Calculated properties

Within DFT-PBEsol, Sb$_2$InSn (P4/mmm, tetragonal) (-1% isotropic strain within the (001) plane) is found to have an atomic volume of 27.3 Å³/atom.
magnesium hexafluorostannate (Fm$\bar{3}$m, cubic) (4 GPa) was studied in PET-OMat-S (machine-learned potential), where its atomic volume equals 15.2 Å³/atom.